DFT results

According to r²SCAN, CrCu47Sn16 (Cm, monoclinic) has a unit-cell volume of 1807 Å³ and a number of atoms in the cell of 128.
According to r2SCAN+U, Cs2La2Ti3O10 (I4/mmm, tetragonal) has a cell volume V (Z = 2) of 497.4 Å³ and a volume per atom of 14.63 Å³.
At the PBEsol level, ScIn4GaN6 (C2/m, monoclinic) shows a unit cell volume of 284.5 Å³, a number of atoms in the cell of 24 and a volume per atom of 11.85 Å³.
According to r²SCAN, Ba8HfTi7O24 (I4mm) has a volume of the unit cell of 1051 Å³ and a number of formula units Z of 2.
According to r²SCAN, HfZrO4 (I41/a) has a volume of the unit cell of 266.9 Å³, a number of atoms in the cell of 24 and a volume per atom of 11.12 Å³.
According to PBE, ordered Rb0.2Cs0.8Cl0.6Br0.4 (P4/mmm, tetragonal) has a volume of the unit cell of 381.4 Å³ and a number of atoms in the cell of 10.
According to PBEsol, Ge3Sb4 (I-43d, cubic) has a cell volume V of 653.7 Å³, a number of formula units Z of 4 and a volume per atom of 23.35 Å³.
According to HSE06, MgBiS2I (C2/m, monoclinic) has a conventional cell volume (Z = 4) of 518.7 Å³.
According to r²SCAN, AuSi2Sb3 (Cc, monoclinic) has a unit-cell volume of 675.4 Å³, a number of atoms in the cell of 24 and a volume per atom of 28.14 Å³.
According to PET-OMat-S+D3(BJ) (machine-learned potential), B1 ZnO has a unit cell volume of 79.70 Å³ and a number of atoms in the cell of 8.
At the r²SCAN level, CaCu2Sn (R-3m, rhombohedral) shows a unit-cell volume (hexagonal axes) of 248.9 Å³, a number of formula units Z of 3 and a volume per atom of 20.74 Å³.
According to PET-OMat-S (machine-learned potential), Fe4Pt3Pd (Cmmm, orthorhombic) has a volume of the conventional unit cell (Z = 2) of 223.2 Å³ and a volume per atom of 13.95 Å³.
According to rVV10, ordered Rb0.5K0.5AlCl4 (Cmmm, orthorhombic) has a unit cell volume (24 atoms) of 632.0 Å³.
According to AM05, C15 ScIr2 has a unit cell volume (24 atoms) of 391.0 Å³.
According to PBE, Ho3Mn2Si3 (Cmcm) has a unit cell volume (Z = 4) of 606.1 Å³.
At the r²SCAN level, ZnCO3 (P3121) shows a unit cell volume of 170.1 Å³ and a number of atoms in the cell of 15.
At the Stillinger-Weber (force field) level, ordered Cd0.75Zn0.25S0.25Te0.75 (R3m, rhombohedral) shows a unit-cell volume (hexagonal axes, 24 atoms) of 722.5 Å³.
According to r²SCAN, K4Be3O5 (C2/c, monoclinic) has a volume of the unit cell of 702.2 Å³ and a number of atoms in the cell of 48.
According to PBE, Ta3VSe10 (Cm) has a unit-cell volume (28 atoms) of 841.8 Å³ and a volume per atom of 30.07 Å³.
According to SevenNet-0 (machine-learned potential), CsNaCdO2 (C2/c, monoclinic) has a cell volume V (Z = 4) of 395.7 Å³.
At the PBE level, SnCdZn2O4 (P1, triclinic) shows a volume of the conventional unit cell (Z = 1) of 118.8 Å³.
At the SevenNet-l3i5 (machine-learned potential) level, RuMoCN (P3m1, trigonal) shows a unit cell volume of 84.60 Å³ and a number of atoms in the cell of 8.
At the r²SCAN level, K8Hf4Te3F18 (P63/m, hexagonal) shows a cell volume V (Z = 2) of 1210 Å³ and a volume per atom of 18.34 Å³.
At the r2SCAN+rVV10 level, C15H16O4S (P-1, triclinic) shows a volume of the unit cell of 663.1 Å³, a number of formula units Z of 2 and a volume per atom of 9.210 Å³.
According to r²SCAN, MgNi5Ge3 (P63/mcm) has a unit cell volume (Z = 2) of 222.8 Å³.
At the HSE06 level, RhPt2Al4 (R-3m, rhombohedral) shows a cell volume V (hexagonal axes, 21 atoms) of 315.2 Å³.
According to r2SCAN-L, LaSc3O6 (R3, rhombohedral) (remark: doubtful: the cell isn't fully relaxed) has a unit cell volume (hexagonal axes) of 382.0 Å³, a number of formula units Z of 3 and a volume per atom of 12.73 Å³.
At the r²SCAN level, GdPd2S (Cmcm, orthorhombic) shows a conventional cell volume (Z = 4) of 302.7 Å³.
According to r²SCAN, Cr3Ga (Pm-3n, cubic) has a cell volume V of 94.43 Å³ and a number of atoms in the cell of 8.
At the r²SCAN level, YLuSi2O7 (C2, monoclinic) shows a unit-cell volume (22 atoms) of 281.9 Å³ and a volume per atom of 12.82 Å³.
According to MACE-MPA-0 (machine-learned potential), IrNiSi2 (Pmn21, orthorhombic) has a conventional cell volume (8 atoms) of 107.6 Å³.
At the HSE06 level, Al4NAs3 (Amm2, orthorhombic) shows a unit cell volume (16 atoms) of 306.5 Å³ and a volume per atom of 19.16 Å³.